Computed values

Ti<sub>3</sub>Ni<sub>4</sub> (R-3)
functional: r2SCAN meta-GGA
bulk modulus: 181 GPa

MgAgAs-type HfNiSn
functional: r2SCAN meta-GGA
largest Pockels coefficient: 1.22 pm/V
largest n3r: 96.9 pm/V
largest n3r over the permittivity along the field: 4.12 pm/V
refractive index: 4.294

LiIrGe (P4/nmm)
functional: r2SCAN meta-GGA
mean Bader basin volume (Li): 3.8 Å³
mean Bader basin volume (Ir): 21.7 Å³
mean Bader basin volume (Ge): 24.8 Å³

Cs2KCeBr6 (Fm-3m)
functional: r²SCAN+U
magnetisation: 0.027 T

NaNpH2Cl8 (P-1)
functional: r²SCAN+rVV10
net moment: 0.17 μB/atom

Sc<sub>2</sub>Mo<sub>4</sub>Co<sub>3</sub>C<sub>3</sub> (C2/c)
functional: r2SCAN meta-GGA
magnetisation: 0.14 T
spin polarisation at Fermi level: -8 %

YAu<sub>6</sub>Zn<sub>6</sub> (P6/mmm)
functional: r2SCAN meta-GGA
colour CIELAB (L*): 87
colour CIELAB (a*): 1
colour CIELAB (b*): 6
colour CIELAB (C*): 6

MnHf<sub>3</sub>N<sub>4</sub> (I4/mmm)
functional: r2SCAN meta-GGA
resistivity times mean free path along worst axis: 17.0 ×10⁻¹⁶ Ω m²

Sr<sub>2</sub>VN<sub>3</sub> (C2/c), at 300 K
functional: r2SCAN meta-GGA
frequency below which heat is carried (50%): 74 cm-1
frequency below which heat is carried (90%): 377 cm-1

Mg<sub>2</sub>Co<sub>3</sub>CrS<sub>8</sub> (R-3m)
functional: r²SCAN + spin-orbit coupling
magnetic anisotropy constant: -0.014 MJ/m³
magnetic anisotropy energy: -0.021 meV per magnetic atom

Zr<sub>3</sub>Se<sub>2</sub>Te<sub>4</sub> (P-3m1), -2.25% biaxial strain in the (0001) plane
functional: SOGGA
density of states within about 0.2 eV of the Fermi level: 0.308 states/eV per atom

Hf<sub>2</sub>TiTe<sub>6</sub> (P-3m1)
functional: rVV10
density of states within about 0.4 eV of the Fermi level: 0.399 states/eV per atom

orthorhombic Sc<sub>2</sub>Te<sub>3</sub>(001) grown on cubic Ca<sub>3</sub>PN(110)
functional: r²SCAN+rVV10 with HSE06 band edges
valence offset (film less substrate): 0.276 eV
conduction offset (film less substrate): -1.01 eV

Zn(NH<sub>3</sub>)CO<sub>3</sub> (Pna2<sub>1</sub>), O<sub>i</sub> center
functional: r²SCAN+rVV10 with HSE06 band edges
transition level above valence band (0/-1): 3.08 eV
transition level below conduction band (0/-1): 2.72 eV
transition level above valence band (-1/-2): 3.10 eV
transition level below conduction band (-1/-2): 2.70 eV

Cs4UBr7 (C2/m, monoclinic)
functional: r²SCAN+U
mean Bader basin volume (Cs): 40.7 Å³
mean Bader basin volume (U): 22.6 Å³
mean Bader basin volume (Br): 44.5 Å³

Ba<sub>2</sub>PdO<sub>2</sub>F<sub>2</sub> (I4/mmm)
functional: r2SCAN meta-GGA
colour CIELAB (L*): 39
colour CIELAB (a*): 0.00
colour CIELAB (b*): -11
colour CIELAB (C*): 11

Rb<sub>2</sub>Na<sub>2</sub>ZrTe<sub>4</sub> (C222)
functional: r²SCAN+rVV10
energy above hull: 60 meV/atom
cohesive energy: 3.34 eV/atom
density: 3.69 g/cm³
formation energy with spin-orbit coupling: -1.119 eV/atom

P4/nmm CuMnAs(100) on Imma SiB3(110)
functional: r²SCAN+rVV10 with HSE06 band edges
remark: this method failed a lab check: a barrier's change between two metals on one substrate
electron barrier: 1.15 eV
hole barrier: 1.04 eV

SrCa<sub>2</sub>MgPd (P4/mmm)
functional: r2SCAN meta-GGA
site moments (Sr): 0.11 μB
site moments (Pd): 0.06 μB

amorphous Hf0.8Si0.2O1.45N0.36 on 4H-SiC
functional: r²SCAN with hybrid band edges
remark: a learned potential made the glass; this method failed a lab check: barrier for electrons
electron barrier: 0.734 eV

famatinite-type Cu<sub>3</sub>SbSe<sub>4</sub>, electron transport
functional: r²SCAN + spin-orbit coupling
remark: The undoped crystal's own electrons and holes change the coefficient by 10 μV/K or more up to 10²¹ per cm³ at 300 K, up to 10²¹ at 600 K and up to 10²¹ at 900 K, and the second set's often at heavier doping and lower temperature too. Those values, of which some even have their sign reversed, hang on the overlap, and on giving electrons and holes the same relaxation time. r2SCAN can close a real gap. HSE06 gives these bands no gap
Seebeck coefficient at 600 K (doping 1e+18 per cm³): 36 μV/K
Seebeck coefficient at 600 K (doping 1e+19 per cm³): 36 μV/K
Seebeck coefficient at 600 K (doping 1e+20 per cm³): 34 μV/K
Seebeck coefficient at 600 K (doping 1e+21 per cm³): 6 μV/K

Sc<sub>2</sub>CSb (P6<sub>3</sub>/mmc)
functional: DFT (PBEsol)
lowest optical phonon at the zone centre (negative if imaginary): 60.59 cm⁻¹

Er5Ni2In4 (Pbam)
functional: r2SCAN meta-GGA
field gradient Vzz (Ni): 5.32 ×10²¹ V/m²
field gradient's asymmetry (Ni): 0.37
quadrupole coupling size (Ni): 20.9 MHz
highest NQR line (Ni): 10.7 MHz

Hg2Zn6SeS7 (Cm), close pair
functional: r2SCAN meta-GGA
interaction energy of the pair (negative for attraction): 0.081 eV

Ca<sub>2</sub>IrCu<sub>3</sub>Ge<sub>4</sub> (P-4m2)
functional: r2SCAN meta-GGA
elastic constant (C11): 136 GPa
elastic constant (C13): 80.5 GPa
elastic constant (C33): 158 GPa
elastic constant (C44): 35.8 GPa
elastic constant (C66): 26.7 GPa

Ba<sub>2</sub>MgNpS<sub>5</sub> (Cmc2<sub>1</sub>)
functional: r²SCAN+rVV10
electron mass (along a): 3.8 m_e
electron mass (along b): 33 m_e

ScZn<sub>2</sub>In (Amm2)
functional: r2SCAN meta-GGA
permittivity at 633 nm (ε1): -3.4
permittivity at 633 nm (ε2): 22

Pt(NO<sub>3</sub>)<sub>2</sub> (P2<sub>1</sub>/c)
functional: r²SCAN+rVV10
volume: 11.9 Å³/atom

C<sub>13</sub>H<sub>11</sub>ClN<sub>2</sub>O<sub>2</sub> (P-1)
functional: r²SCAN+rVV10
hole mass (at 9° from [101]): 3.2 m_e
hole mass (at 18° from [1−10]): 21 m_e
hole mass (at 34° from [110]): 25 m_e

C<sub>6</sub>H<sub>5</sub>NO<sub>3</sub> (P2<sub>1</sub>/m), at 1 GPa
functional: HSE06+D3
mean electron mass: 2.27 m_e

TaVAl2 (P4/mmm)
functional: r2SCAN meta-GGA
unscreened plasma energy of free electrons: 3.97 eV
least unscreened plasma energy over polarisations: 2.90 eV
lowest plasmon: 17.12 eV
plasmonic quality −ε1/ε2 at 633 nm: 0.35
sunlight absorbed by an opaque piece: 38 %
daylight through a 10 nm film: 26 %

ScHfTaO<sub>6</sub> (P4<sub>2</sub>nm), at 300 K
functional: r2SCAN meta-GGA
median free path (heat carriers): 44 nm
median speed (heat carriers): 3.1 km/s
median lifetime (heat carriers): 12 ps